First-principles data

| Formula | Symmetry | Theory | Highest Γ-point phonon frequency without LO–TO splitting [cm-1] | min. optical phonon freq. [cm-1] | Sc vibrational wavenumber (in phase with its own images) [cm-1] |
|---|---|---|---|---|---|
| Sc3Ni8Au | R3m | DFT-r2SCAN | 347 | 86 | 208.4 |